When hcp Li is calculated with PET-MAD-S 1.6 (machine-learned potential), the volume of the unit cell (2 atoms) is 42.27 Å³.
When CsAgCl2 in P4/mbm, No. 127 is calculated with r²SCAN, the unit cell volume (Z = 2) is 270.6 Å³.
We ran SevenNet-l3i5 (machine-learned potential) on Sr6AlInO2 in Fm-3m and found that its volume of the conventional unit cell is 1141 Å³ and its number of formula units Z is 4.
When WC-type MoN in P-6m2, No. 187 is calculated with MACE-MPA-0 (machine-learned potential), the unit cell volume is 19.84 Å³ and the number of formula units Z is 1.
When GeSi5N8 in F-43m, No. 216 is calculated with GGA-PBEsol, the unit cell volume is 478.5 Å³ and the number of formula units Z is 4.
When Y2TiTe4 in C2/m, No. 12 is calculated with r2SCAN+rVV10, the unit cell volume is 431.1 Å³, the number of formula units Z is 2 and the volume per atom is 30.79 Å³.
We ran GGA-PBE on Sn in Pm-3m and found that its cell volume V is 29.46 Å³ and its number of atoms in the cell is 1.
When Au2Ga2SeTe3 in C2 is calculated with GGA-PBEsol, the unit cell volume is 449.8 Å³, the number of formula units Z is 2 and the volume per atom is 28.12 Å³.